Simulation summary

| Compound | Space group | System | Theory | Remark | Result |
|---|---|---|---|---|---|
| Mg₁₄CoFeO₁₆ (magnesium cobalt iron oxide) | P4/mmm | - | r2SCAN+U | - | electron effective mass mn* (density of states) 20 mₑ; CB effective density of states at 300 K 2.3e+21 cm⁻³; E(next same-spin CB) − E(lowest CB) 0.92 eV; valence-band density-of-states effective mass 23 mₑ; effective density of states at the valence band edge at 300 K 2.7e+21 cm⁻³; splitting between the top valence band and the next same-spin band 0.90 eV |
| Mn-Fe compound MnFe | Imma | (001) facet | DFT-r2SCAN | - | E_surf 2.54 J m⁻² |
| In₀.₅Ga₀.₅As/In₀.₉₃₇₅Al₀.₀₆₂₅P heterojunction, coherently strained to (001)-oriented InP | - | - | HSE06 with spin–orbit coupling | - | conduction-band edge of the second layer above that of the first layer 0.379 eV; valence-band edge of the first layer above that of the second layer 0.452 eV; calculated band gap of the first layer 0.652 eV; calculated band gap of the second layer 1.48 eV |
| orthorhombic erbium manganite | - | at 600 K | r2SCAN+U | - | cubic-to-harmonic force ratio in percent at classical thermal displacements 21; four-phonon percentage of the total scattering rate of heat-carrying phonons 14; percentage contribution of tunneling to thermal conductivity 23 |
| Ir-Zn-Al compound Ir₂ZnAl₈ | C2/m | - | DFT-r2SCAN | - | Fermi-level density of states g(EF) in the presence of SOC 0.22 per eV per atom; SOC-corrected cohesive energy 4.41 eV/atom |
| ordered zinc-blende SiGe | - | interstitial La (Laᵢ) diffusion, triply positive | RPA+ on HSE06's orbitals | In r2SCAN, at the highest saddle, a mostly empty level lies below the host's valence edge, so the defect may not quite hold this charge there; At the highest saddle the closed shell isn't the lowest electronic state; The program warned of gap_may_close | 3D migration barrier 1.27 eV |
| Nb-W-Rh compound Nb₁₄WRh | Cmmm | - | DFT-r2SCAN | - | Nb–W nearest-neighbor distance 2.75 Å; Nb–Rh nearest-neighbor distance 2.77 Å; nearest-neighbour Nb–Nb distance 2.80 Å |
| CaY2ZrO6 | R3 | Mg on Y's site, site 3a at 0 0 0.22 | r2SCAN with HSE06 band edges | - | (0/-1) defect level above the top of the valence band 1.43 eV; (0/-1) defect level below the bottom of the conduction band 4.81 eV |
| RbNiRhF₆ (rubidium nickel rhodium fluoride) | P312 | - | DFT-HSE06 | - | calculated band gap Eg 4.65 eV |
| half-Heusler NbRuSb | - | Sn atom occupying a Sb lattice site, in the growth that favours it most | r2SCAN with HSE06 band edges | - | ΔEf(q = 0) with the Fermi energy at the VBM 0.70 eV; ΔEf(q = -1) with the Fermi energy at the VBM 0.71 eV |
| C₁₄H₁₂N₄ | P-1 | - | r2SCAN+rVV10 | - | H–N nearest-neighbor distance 1.02 Å; C–H nearest-neighbor distance 1.08 Å; C–N nearest-neighbor distance 1.16 Å; nearest-neighbour C–C distance 1.38 Å |
| ScInS3 | R3m | - | optB86b-vdW | - | crystal density 3.66 g/cm3; E_compound − E_competing phases 44 meV atom⁻¹ |
| AgCd₂GaSe₄ (silver cadmium gallium selenide) | I-42m | antisite Ag on the Cd sublattice | DD-RSH-CAM | further charges may be stable | (0/-1) defect level above the top of the valence band 0.48 eV; (0/-1) defect level below the bottom of the conduction band 1.45 eV |
| CrNb₅O₄ (chromium niobium oxide) | P4/mmm | double counting: following, bands: pbesol, kelvin: 600 | PBEsol+DMFT at 600 K, paramagnetic | - | charge gap of the paramagnetic DMFT solution 0.0 eV; DMFT mass enhancement 1/Z 1.12; coefficient of the T-linear electronic heat capacity per formula unit in DMFT 11.8 mJ/(mol K²); long-time local moment from DMFT 0.12 Bohr magnetons; DMFT instantaneous local magnetic moment 1.87 Bohr magnetons |
| tetragonal PbTiO₃(100)/ScPtSb(100) | - | - | r2SCAN+rVV10 | - | work of separation per unit area 1.42 J m⁻²; minimum distance across the interface d_min 2.04 Å; interface dipole -0.670 eV |
| Li₄PbSnO₆ (lithium lead tin oxide) | C2 | - | DFT-r2SCAN | - | mh* (3° from c*) 2.0 mₑ; hole mass along the b-axis 3.4 mₑ; hole eff. mass (3° from a) 3.9 mₑ |
| K₂Np₂VS₆ (potassium neptunium vanadium sulfide) | C2/m | - | r2SCAN+rVV10 | - | effective density of states at the valence band edge at 300 K 2.5e+20 cm⁻³; splitting between the top valence band and the next same-spin band 0.10 eV; ΔE to VB top of opposite spin 1.63 eV |
| Ag4ZnGa4 | I4/mmm | - | DFT-r2SCAN | - | 4p-projected electron count per Ga site in the occupied bands 2.3; centre of gravity of the occupied Ga 4p states with respect to the Fermi energy -4.12 eV |
| Al₂PSb | I-42d | (110) facet, 8.2 Å film | HSE12 | - | surface ionisation energy 5.82 eV |
| Y₃Mg₂TiS₈ (yttrium magnesium titanium sulfide) | R-3m | - | DFT-r2SCAN | - | shear modulus G 27.1 GPa; Young's modulus E 71.9 GPa; Poisson ratio 0.33; crystal density 3.13 g/cm3; inverse volume compressibility 69.0 GPa; Ranganathan–Ostoja-Starzewski anisotropy index 0.37 |
| CaMg₅Se₆ (calcium magnesium selenide) | C2/m | hole carriers | HSE06 with spin–orbit coupling | - | S at carrier concentration 1e+18 cm⁻³ and T = 900 K 692 uV/K; S at carrier concentration 1e+19 cm⁻³ and T = 900 K 494 uV/K; S at carrier concentration 1e+20 cm⁻³ and T = 900 K 299 uV/K; S at carrier concentration 1e+21 cm⁻³ and T = 900 K 131 uV/K |
| Re-Ni compound ReNi₈ | I4/mmm | - | optB86b-vdW+SOC | - | N(E) within ~0.2 eV of EF 1.258 states/eV per atom |
| Sr₂BiSbS₅ | Cmc2₁ | - | r2SCAN+rVV10 | - | ΔEf -1.24 eV/atom |
| LiYF4 | P4/nbm | - | DFT-r2SCAN | - | net magnetic moment μ 0.00 μB/atom |
| AgCu₂TaSe₄ (silver copper tantalum selenide) | Pma2 | - | DD-r2SCANH with spin-orbit coupling | - | calculated band gap Eg 2.68 eV |
| NaTl₅Cl₆ (sodium thallium chloride) | C2/m | - | r2SCAN+rVV10 | - | Na–Cl nearest-neighbor distance 2.79 Å; Tl–Cl nearest-neighbor distance 3.07 Å |
| Cd₂OSe | I-42d | antisite Cd on the Se sublattice | DD-RSH-CAM | - | (+2/+1) defect level above the top of the valence band 1.10 eV; (+2/+1) defect level below the bottom of the conduction band 0.03 eV; (+1/0) defect level above the top of the valence band 1.14 eV; (+1/0) defect level below the bottom of the conduction band 0.00 eV |
| B2 ScIr | - | - | DFT-r2SCAN | - | C_abs/V of a small sphere in water (400–700 nm) 24 μm²/μm³; C_abs/V of a small sphere in water (700–1350 nm) 3.5 μm²/μm³ |
| Nb-Mn-Ir compound NbMnIr₂ | P4/mmm | - | DFT-r2SCAN | - | ΔEf -0.53 eV/atom |
| Sr₂MgTeO₆ | R-3 | - | DFT-r2SCAN | - | V/N 12.4 Å³/atom |
| amorphous B69N31 at 2.935 g/cm³ | - | - | r2SCAN+rVV10 | a learned potential made the glass | elastic modulus 525.358 GPa; mean coordination number 4.517; average bond distance 1.655 Å; energy of formation -0.430 eV/atom; pressure P 5.479 GPa |
| CsRb₂PaO₄ (cesium rubidium protactinium oxide) | C2/m | - | DFT-r2SCAN | - | me* along b 1.1 mₑ; electron effective mass me* at 22° to [10−1] 1.7 mₑ; electron effective mass me* at 10° to [101] 5.3 mₑ |